First-principles data

At the PBEsol level, MgMoIr$_2$ (P4/mmm, tetragonal) shows a direction-averaged resistivity scaling figure of merit (ρ$_{0λ}$) of 7.758 10⁻¹⁶ Ω m², a basal-plane resistivity scaling figure of merit (ρ$_{0λ}$) of 7.915 10⁻¹⁶ Ω m², a ρλ along the c-axis of 7.460 10⁻¹⁶ Ω m², a Hill-averaged Poisson ratio of 0.255, an isotropic aggregate V$_P$ of 5.098 km s⁻¹ and a transverse wave speed c$_T$ in a polycrystalline solid of 2.923 km s⁻¹.